DFT results

Compound	Symmetry	Functional	Result
Mg$_3$Pd$_2$Au$_2$	I4/mmm, #139	r2SCAN meta-GGA	D$_{calc}$ 9.79 g cm⁻³; E$_{coh}$ per atom 3.49 eV/atom; total density of states (TDOS) at E$_F$ 0.274 per eV per atom
SrSnGeSe3S	P2_1/m	r2SCAN+rVV10	D$_{calc}$ 4.73 g cm⁻³; decomposition energy ΔE$_d$ (compound minus competing phases) 100 meV per atom; E$_{coh}$ per atom 3.85 eV/atom
Y$_6$PtI$_{10}$	P$\bar{1}$, #2	r2SCAN+rVV10	D$_{calc}$ 5.29 g cm⁻³; decomposition energy ΔE$_d$ (compound minus competing phases) -12 meV per atom; E$_{coh}$ per atom 4.26 eV/atom
Li$_3$B$_2$C$_6$	P6/mmm, #191	GGA-PBE	D$_{calc}$ 2.22 g cm⁻³; decomposition energy ΔE$_d$ (compound minus competing phases) 5 meV per atom; E$_{coh}$ per atom 6.07 eV/atom; total density of states (TDOS) at E$_F$ 0.10 per eV per atom